Calculations on W2B (101) with a Mo2B (101) overlayer, coincidence cell 2 with r2SCAN+rVV10 yield a work of interfacial separation of 7.48 J m-2, a shortest interatomic distance across the interface of 2.17 Å and a contact potential difference of -0.341 eV.
Calculations on Ag1 Au1 Ca4 N1 (space group Cmcm) with r²SCAN yield a bare Drude plasma energy of 2.84 eV, a lowest principal unscreened plasma frequency of 2.54 eV, a lowest plasmon energy of 7.04 eV, a percentage of solar radiation absorbed by an opaque slab of 50 %, a visible transmittance T_vis at a film thickness of 10 nm of 51 % and a width of the hyperbolic frequency range of 0.00 eV.
Calculations on Gd2 In1 O7 Sb1 (space group Imma) with r²SCAN yield a shortest Sb–O bond length of 1.97 Å, a shortest In–O bond length of 2.13 Å and a shortest Gd–O bond length of 2.23 Å.
Calculations on O6 Sr2 Ta1 Zn1 (space group P21/c) with r²SCAN yield a DOS(EF) (with SOC) of 0.34 per eV per atom.